Simulation summary

Calculations on silver orthoperiodate (R-3c) with r2SCAN+D3 yield a unit cell volume (hexagonal axes, 72 atoms) of 964.8 Å³ and a volume per atom of 13.40 Å³.